Calculated properties

La₈CoGa₂ (C2/m) | r2SCAN meta-GGA | net spin moment 0.10 Bohr magnetons per atom